Simulation summary

Sc₃YO₆ (P2₁/m) / r²SCAN / constant-volume heat capacity at 50 K 14 J/(mol K) / constant-volume heat capacity at 100 K 62 J/(mol K) / constant-volume heat capacity at 200 K 149 J/(mol K) / constant-volume heat capacity at 298 K 192 J/(mol K) / constant-volume heat capacity at 600 K 233 J/(mol K) / constant-volume heat capacity at 1000 K 243 J/(mol K)